DFT results

LiCdFeF₆ (P-31c) | r2SCANh | unit cell volume (Z = 2): 215.3 Å³
Sn2PtSe6 (P-31m) | r2SCAN+rVV10+SOC | unit cell volume (9 atoms): 226.9 Å³
CaZnPI (R3m) | AM05 | unit cell volume (hexagonal axes, Z = 3): 332.9 Å³
chalcopyrite magnesium silicon arsenide | LDA | unit cell volume (Z = 4): 366.7 Å³ | volume per atom: 22.92 Å³
Zr₂RuPtSb₂ (Pmc2₁) | r²SCAN | unit cell volume: 232.6 Å³ | number of formula units Z: 2
LaPt₂PdSi₂ (P-3m1) | r²SCAN | unit cell volume: 108.5 Å³ | number of formula units Z: 1
magnesium silver antimonide (P6₃mc) | PBEsol | unit cell volume: 133.0 Å³ | number of atoms in the cell: 6 | volume per atom: 22.16 Å³
In₃O₄I (P4/mmm) | MACE-MPA-0 (machine-learned potential) | volume of the unit cell: 134.4 Å³ | number of formula units Z: 1
MgNiN (P-6m2) | PBEsol | conventional cell volume (3 atoms): 40.62 Å³
Zr₃TeCl₇ (P-3m1) | r2SCAN+rVV10 | conventional cell volume (Z = 2): 586.5 Å³
AlB₄N₅ (I-4) | SevenNet-l3i5 (machine-learned potential) | cell volume (20 atoms): 135.8 Å³ | volume per atom: 6.788 Å³
CaAgAu₂Zn₄ (R-3m) | r²SCAN | unit cell volume (hexagonal axes, Z = 3): 439.0 Å³
Si₃Sn (C2/m) | PBEsol | volume of the conventional unit cell: 371.1 Å³ | number of formula units Z: 4 | volume per atom: 23.19 Å³
LaBi₃Mn₄O₁₂ (Pm) | r²SCAN | cell volume (Z = 1): 238.6 Å³
ZnAl2SnSb4 (I-42m) | PET-OMAD-S (machine-learned potential) | volume of the unit cell: 480.1 Å³ | number of formula units Z: 2
Sc₃As₂S (Immm) | SevenNet-l3i5 (machine-learned potential) | unit-cell volume (12 atoms): 237.9 Å³